Computed values

Formula	Space group	Theory	Result
monoclinic Pd₂Pt₃Cu₂	C2/m, monoclinic	DFT (r2SCAN)	Fermi-level DOS including spin-orbit effects 0.95 per eV per atom
TiTaRh2	P4/mmm	DFT (r2SCAN)	Fermi-level DOS including spin-orbit effects 0.81 per eV per atom; E_coh with spin-orbit coupling 6.28 eV atom⁻¹
cubic Ta₄CN₃	Pm-3m, cubic	DFT (r2SCAN)	Fermi-level DOS including spin-orbit effects 0.39 per eV per atom; E_coh with spin-orbit coupling 7.40 eV atom⁻¹
Sn3Se3S	P21/m	r2SCAN+rVV10	Fermi-level DOS including spin-orbit effects 0.02 per eV per atom
tetragonal SrAuZnGe₂	I-4m2, tetragonal	DFT (r2SCAN)	Fermi-level DOS including spin-orbit effects 0.23 per eV per atom
monoclinic Y₂NiPt	P2₁/m, monoclinic	DFT (r2SCAN)	Fermi-level DOS including spin-orbit effects 0.65 per eV per atom; E_coh with spin-orbit coupling 5.30 eV atom⁻¹
D024 TiPt₃	P6₃/mmc, hexagonal	DFT (r2SCAN)	Fermi-level DOS including spin-orbit effects 0.24 per eV per atom; E_coh with spin-orbit coupling 5.92 eV atom⁻¹
tetragonal MgAg₂Bi	P4/mmm, tetragonal	DFT (r2SCAN)	Fermi-level DOS including spin-orbit effects 0.24 per eV per atom